Simulation summary

* NbMnRh6 [P4/mmm, No. 123]: r2SCAN plasma frequency 4.29 eV, root-mean-square Fermi velocity 3.66 ×10⁵ m/s, electrical resistivity times electron MFP 10.7 ×10⁻¹⁶ Ω m², minimum plasma frequency 4.23 eV, largest intraband plasma frequency 4.40 eV, product of resistivity and electron mean free path along the most favourable axis 9.59 ×10⁻¹⁶ Ω m²
* Ba2NiAuN [P4/mmm, No. 123]: r2SCAN plasma frequency 3.62 eV, root-mean-square Fermi velocity 5.24 ×10⁵ m/s, electrical resistivity times electron MFP 20.7 ×10⁻¹⁶ Ω m², minimum plasma frequency 3.18 eV, largest intraband plasma frequency 4.37 eV, product of resistivity and electron mean free path along the most favourable axis 13.1 ×10⁻¹⁶ Ω m²
* BaMgGe2 [Pnma]: r2SCAN plasma frequency 1.94 eV, root-mean-square Fermi velocity 4.84 ×10⁵ m/s, electrical resistivity times electron MFP 69.1 ×10⁻¹⁶ Ω m², minimum plasma frequency 1.36 eV, largest intraband plasma frequency 2.72 eV, product of resistivity and electron mean free path along the most favourable axis 39.5 ×10⁻¹⁶ Ω m²
* Y6InS4 [Cmcm, No. 63]: r2SCAN plasma frequency 2.33 eV, root-mean-square Fermi velocity 3.39 ×10⁵ m/s, electrical resistivity times electron MFP 33.8 ×10⁻¹⁶ Ω m², minimum plasma frequency 1.57 eV, largest intraband plasma frequency 2.68 eV, product of resistivity and electron mean free path along the most favourable axis 26.6 ×10⁻¹⁶ Ω m²